First-principles data

According to r2SCAN, orthorhombic AgRuO₃ in Pmmm has an Ag 4d partial density of states at the Fermi level per eV per Ag atom of 0.31, a Ru 4d partial density of states at the Fermi level per eV per Ru atom of 1.02 and an O 2p partial density of states at the Fermi level per eV per O atom of 0.30.